{"compound": "La2Pd2AsPO2", "space_group": "#99", "system": "at 300 K", "method": "r2SCAN", "median speed (heat carriers along the worst direction) [km/s]": 1.9, "median lifetime (heat carriers along the worst direction) [ps]": 20}
{"compound": "Cs3GdSb2O6", "space_group": "#164", "system": "at 600 K", "method": "r2SCAN", "median speed (heat carriers along the worst direction) [km/s]": 1.3, "median lifetime (heat carriers along the worst direction) [ps]": 8.1}
{"compound": "LaCrOS2", "space_group": "Pnma", "system": "at 600 K", "method": "r2SCAN", "median speed (heat carriers along the best direction) [km/s]": 1.9, "median lifetime (heat carriers along the best direction) [ps]": 3.3}
{"compound": "MnSbS2Br", "space_group": "C2/m", "system": "at 300 K", "method": "r2SCAN+rVV10", "median speed (heat carriers along the best direction) [km/s]": 1.6, "median lifetime (heat carriers along the best direction) [ps]": 4.8}
{"compound": "Ta2S", "space_group": "#57", "system": "at 600 K", "method": "r2SCAN", "median speed (heat carriers along the worst direction) [km/s]": 1.3, "median lifetime (heat carriers along the worst direction) [ps]": 13}
{"compound": "Ge3O4", "space_group": "#135", "system": "at 600 K", "method": "r2SCAN", "median speed (heat carriers along the worst direction) [km/s]": 2.4, "median lifetime (heat carriers along the worst direction) [ps]": 11}
{"compound": "BaBiO(BO3)", "space_group": "#62", "system": "at 600 K", "method": "r2SCAN", "median speed (heat carriers along the worst direction) [km/s]": 1.4, "median lifetime (heat carriers along the worst direction) [ps]": 8.8}
{"compound": "kermesite (Sb2OS2)", "system": "at 300 K", "method": "r2SCAN+rVV10", "median speed (heat carriers along the best direction) [km/s]": 1.8, "median lifetime (heat carriers along the best direction) [ps]": 7.2}
{"compound": "CrSeS", "space_group": "#186", "system": "at 600 K", "method": "r2SCAN+rVV10", "median speed (heat carriers along the best direction) [km/s]": 2.5, "median lifetime (heat carriers along the best direction) [ps]": 12}
{"compound": "PbBAsO5", "space_group": "P31", "system": "at 300 K", "method": "r2SCAN", "median speed (heat carriers) [km/s]": 2.2}
{"compound": "La2OSe2", "space_group": "#62", "system": "at 300 K", "method": "r2SCAN+rVV10", "median speed (heat carriers along the worst direction) [km/s]": 1.1, "median lifetime (heat carriers along the worst direction) [ps]": 23}
{"compound": "EuAl2S4", "space_group": "#66", "system": "at 600 K", "method": "r2SCAN", "median speed (heat carriers along the worst direction) [km/s]": 1.8, "median lifetime (heat carriers along the worst direction) [ps]": 6.9}
{"compound": "SrLa2Ta2N6", "space_group": "I4/mmm", "system": "at 300 K", "method": "r2SCAN", "median speed (heat carriers along the best direction) [km/s]": 2.4, "median lifetime (heat carriers along the best direction) [ps]": 6.3}
{"compound": "AlCrSe3", "space_group": "#62", "system": "at 300 K", "method": "r2SCAN", "median speed (heat carriers along the best direction) [km/s]": 1.9, "median lifetime (heat carriers along the best direction) [ps]": 30}
{"compound": "K2Co(H2P2O7)2·2H2O", "space_group": "P-1", "system": "at 300 K", "method": "r2SCAN+U", "median speed (heat carriers) [km/s]": 2.1}
{"compound": "Ge2SeS", "space_group": "Pmc21", "system": "at 300 K", "method": "r2SCAN+rVV10", "median speed (heat carriers along the best direction) [km/s]": 1.7, "median lifetime (heat carriers along the best direction) [ps]": 12}
{"compound": "γ-MnO2", "space_group": "#12", "system": "at 600 K", "method": "r2SCAN+U", "median speed (heat carriers along the worst direction) [km/s]": 3.0, "median lifetime (heat carriers along the worst direction) [ps]": 11}
{"compound": "HfTe3", "space_group": "#11", "system": "at 600 K", "method": "r2SCAN+rVV10", "median speed (heat carriers along the best direction) [km/s]": 1.4, "median lifetime (heat carriers along the best direction) [ps]": 7.3}
{"compound": "ZrTeSeS", "space_group": "#11", "system": "at 300 K", "method": "r2SCAN+rVV10", "median speed (heat carriers along the best direction) [km/s]": 1.9, "median lifetime (heat carriers along the best direction) [ps]": 16}
{"compound": "SrAl2Se4", "space_group": "#66", "system": "at 600 K", "method": "r2SCAN+rVV10", "median speed (heat carriers along the best direction) [km/s]": 1.6, "median lifetime (heat carriers along the best direction) [ps]": 4.0}
{"compound": "AlMoO3", "space_group": "#11", "system": "at 300 K", "method": "r2SCAN+U", "median speed (heat carriers along the best direction) [km/s]": 3.1, "median lifetime (heat carriers along the best direction) [ps]": 20}
{"compound": "yavapaiite-type BaGe(PO4)2", "space_group": "C2/m", "system": "at 300 K", "method": "r2SCAN", "median speed (heat carriers along the worst direction) [km/s]": 1.9, "median lifetime (heat carriers along the worst direction) [ps]": 5.4}
{"compound": "SnTe2Se6", "space_group": "C2/m", "system": "at 300 K", "method": "r2SCAN+rVV10", "median speed (heat carriers along the best direction) [km/s]": 1.6, "median lifetime (heat carriers along the best direction) [ps]": 12}
{"compound": "TiAl3", "space_group": "I4/mmm", "system": "at 300 K", "method": "r2SCAN", "median speed (heat carriers along the worst direction) [km/s]": 3.2, "median lifetime (heat carriers along the worst direction) [ps]": 9.3}
{"compound": "ScAlSe3", "space_group": "#62", "system": "at 600 K", "method": "r2SCAN+rVV10", "median speed (heat carriers along the worst direction) [km/s]": 1.6, "median lifetime (heat carriers along the worst direction) [ps]": 34}
{"compound": "RbVO3", "space_group": "#57", "system": "at 300 K", "method": "r2SCAN", "median speed (heat carriers along the worst direction) [km/s]": 1.4}
{"compound": "CaFeSn(PO4)3", "space_group": "#161", "system": "at 300 K", "method": "r2SCAN+U", "median speed (heat carriers) [km/s]": 3.0}
{"compound": "CuSeO4", "space_group": "#2", "system": "at 300 K", "method": "r2SCAN", "median speed (heat carriers along the best direction) [km/s]": 2.3}
{"compound": "KNb3O8", "space_group": "#63", "system": "at 600 K", "method": "r2SCAN", "median speed (heat carriers along the best direction) [km/s]": 2.5, "median lifetime (heat carriers along the best direction) [ps]": 0.77}